First-principles data

formula  space group  case  method  remark  result
BaAl  R-3m  -  r2SCAN+rVV10  -  average volume per atom 41.8 Å³/atom
CuAl2SiBS7  P31  -  DFT (r2SCAN)  -  shear modulus 26 GPa; Young's modulus E 65 GPa
Mg5ZnO6  P-6m2  (11-20)-plane biaxial strain: -1%  DFT (r2SCAN)  -  κ_l,avg (300 K) 31.77 W/m-K; in-plane (⊥ c) lattice thermal conductivity at 300 K 31.57 W/m-K; lattice thermal conductivity in the c direction at 300 K 32.16 W/m-K; average lattice thermal conductivity of the isotopically pure crystal at 300 K 33.21 W/m-K
Ag5Se2F2  C2/m  -  DFT (r2SCAN)  -  closest Ag–F contact distance 2.33 Å; closest Ag–Se contact distance 2.52 Å
Sr3MgTa2O9  P-3m1  -  DFT (r2SCAN)  -  bulk modulus B_0 155 GPa
ordered Cs0.5Na0.5YSe2  P-6m2  -  r2SCANh  -  calculated E_g (direct) 3.502 eV
Ba2SrCoV2F14  C2/c  -  r2SCAN+U  without scattering by spins  a-axis lattice thermal conductivity κ_lat at 300 K (r2SCAN+U, phonon BTE) 1.08 W/m-K; b-axis κ_L at 300 K from the phonon BTE with r2SCAN+U 1.12 W/m-K; phonon thermal conductivity in the c direction at 300 K from the BTE with r2SCAN+U force constants 0.90 W/m-K; phonon thermal conductivity κ_ph in the direction where it is highest, from the Boltzmann equation with r2SCAN+U at 300 K 1.12 W/m-K; average lattice thermal conductivity of the isotopically pure crystal at 300 K (BTE, r2SCAN+U) 1.03 W/m-K
ordered Mg1.5Cd0.5SnO3  Pm  -  DFT-PBEsol  -  calculated largest energy gap near the Fermi level 1.360 eV; calculated electronic gap between occupied and empty levels 1.360 eV
a-HfTaOx (Hf:Ta = 89:11)  -  -  r2SCAN+rVV10  a learned potential made the glass  specific heat capacity in the harmonic approximation at 500 K 0.321 J g⁻¹ K⁻¹; specific heat capacity in the harmonic approximation at 600 K 0.332 J g⁻¹ K⁻¹
USi3  Pm-3m  -  DFT (r2SCAN)  -  volume-normalized absorption cross section of a small nanosphere in water (400–700 nm) 11 μm²/μm³; volume-normalized absorption cross section of a small nanosphere in water (700–1350 nm) 3.7 μm²/μm³
WSb2Se5  R3m  -  r2SCAN+rVV10  -  formation enthalpy -0.11 eV/atom
α-Al2O3  R-3c  substitutional C on the Al site neighboring substitutional Ge on the Al site  hybrid DFT (HSE06)  C_Al–Ge_Al(-4) can rearrange into a lower defect; C_Al–Ge_Al(-4) has rearranged away from the named sites; the host may rearrange around C_Al–Ge_Al(-4); C_Al–Ge_Al(-4) may not be converged  magnetic moment (q = -4) 0 μ_B